Simulation summary

With HSE06, we obtain for C_i in La2O3 glass (remark: this method failed its lab check; a learned potential made the glass) a SD of the (+4/+3) level above EV over sites of 0.17 eV, a SD of the (+3/+2) level above EV over sites of 0.60 eV, a SD of the (+2/+1) level above EV over sites of 0.01 eV, a SD of the (-2/-3) level above EV over sites of 0.41 eV, a SD of the (-3/-4) level above EV over sites of 0.13 eV and a SD of the (+4/+2) level above EV over sites of 0.31 eV.